Computed values

C4H6CoN14 in P-1
functional: r²SCAN+rVV10
density-of-states mass of conduction electrons: 9.4 m₀
conduction band effective density of states N_c at 300 K: 7.2e+20 cm⁻³
energy distance to the next-lowest conduction band with the same spin orientation: 0.16 eV
m_h: 24 m₀
density-of-states mass m_d* for holes: 13 m₀
valence-band effective DOS at 300 K: 1.1e+21 cm⁻³

Ba3AsCl3 in Pm-3m
functional: r²SCAN+rVV10
density-of-states mass of conduction electrons: 1.3 m₀
conduction band effective density of states N_c at 300 K: 3.5e+19 cm⁻³
splitting between the lowest and second-lowest conduction bands: 0.00 eV
m_h: 0.43 m₀
density-of-states mass m_d* for holes: 1.0 m₀
valence-band effective DOS at 300 K: 2.6e+19 cm⁻³

KIn5S8 in C2/m
functional: r2SCAN
density-of-states mass of conduction electrons: 0.20 m₀
conduction band effective density of states N_c at 300 K: 2.2e+18 cm⁻³
splitting between the lowest and second-lowest conduction bands: 0.69 eV
m_h: 1.3 m₀
density-of-states mass m_d* for holes: 3.9 m₀
valence-band effective DOS at 300 K: 1.9e+20 cm⁻³

Mg7SiN6 in Ibam
functional: r2SCAN
density-of-states mass of conduction electrons: 0.28 m₀
conduction band effective density of states N_c at 300 K: 3.7e+18 cm⁻³
splitting between the lowest and second-lowest conduction bands: 1.69 eV
m_h: 1.3 m₀
density-of-states mass m_d* for holes: 1.3 m₀
valence-band effective DOS at 300 K: 3.8e+19 cm⁻³

β-gallium oxide hydroxide
functional: r2SCAN
density-of-states mass of conduction electrons: 0.31 m₀
conduction band effective density of states N_c at 300 K: 4.4e+18 cm⁻³
splitting between the lowest and second-lowest conduction bands: 4.37 eV
m_h: 2.9 m₀
density-of-states mass m_d* for holes: 6.9 m₀
valence-band effective DOS at 300 K: 4.5e+20 cm⁻³

potassium isocyanate in Ima2
functional: r2SCAN
density-of-states mass of conduction electrons: 0.61 m₀
conduction band effective density of states N_c at 300 K: 1.2e+19 cm⁻³
splitting between the lowest and second-lowest conduction bands: 2.23 eV
m_h: 2.9 m₀
density-of-states mass m_d* for holes: 4.0 m₀
valence-band effective DOS at 300 K: 2e+20 cm⁻³

NaBaScF6 in P-31c
functional: r2SCAN
density-of-states mass of conduction electrons: 3.2 m₀
conduction band effective density of states N_c at 300 K: 1.4e+20 cm⁻³
splitting between the lowest and second-lowest conduction bands: 0.05 eV
m_h: 14 m₀
density-of-states mass m_d* for holes: 25 m₀
valence-band effective DOS at 300 K: 3.1e+21 cm⁻³

Nd3TaO7 in Cmcm
functional: r2SCAN
density-of-states mass of conduction electrons: 7.6 m₀
conduction band effective density of states N_c at 300 K: 5.2e+20 cm⁻³
splitting between the lowest and second-lowest conduction bands: 0.23 eV
m_h: 1.9 m₀
density-of-states mass m_d* for holes: 2.4 m₀
valence-band effective DOS at 300 K: 9.2e+19 cm⁻³